Simulation summary

HSE06 run on diamond-cubic Ge, Sn substitutional paired with a lattice vacancy (Sn_Ge–V_Ge) (remark: shallow levels aren't counted) finished: highest stable q = -1 e, lowest stable net charge = -2 e
HSE06 run on sapphire (Al2O3), Hf at the Al position paired with La at the Al position (Hf_Al–La_Al) (remark: Hf_Al–La_Al(+3) may not be converged; shallow levels aren't counted) finished: highest stable q = 3 e
HSE06 run on α-quartz SiO2, Mg at the Si position (Mg_Si) (remark: the host may rearrange around Mg_Si(+1); a lower state of Mg_Si(+1) may be missing; shallow levels aren't counted) finished: highest stable q = 1 e
HSE06 run on monoclinic HfO2 in P2_1/c, C at the O position paired with Ti at the Hf position (C_O–Ti_Hf) (remark: C_O–Ti_Hf(+6) may not be converged; shallow levels aren't counted) finished: highest stable q = 6 e
HSE06 run on diamond cubic Si in Fd-3m, Bi on Si's site next to interstitial Cl (remark: Bi_Si–Cl_i(+2) is lower with its parts further apart; shallow levels aren't counted) finished: highest stable q = 2 e
HSE06 run on cubic CaF2, Ca vacancy paired with H at an interstitial site (V_Ca–H_i) (remark: the host may rearrange around v_Ca–H_i(+1); shallow levels aren't counted) finished: highest stable q = 1 e
HSE06 run on beta-Ga2O3 in C2/m, C at the O position paired with Fe at the Ga position (C_O–Fe_Ga) (remark: the host may rearrange around C_O–Fe_Ga(+6); C_O–Fe_Ga(+6) may not be converged; shallow levels aren't counted) finished: highest stable q = 6 e
HSE06 run on tetragonal rutile SnO2, In at the Sn position paired with Sb at the Sn position (In_Sn–Sb_Sn) (remark: shallow levels aren't counted) finished: highest stable q = 1 e, lowest stable net charge = 0 e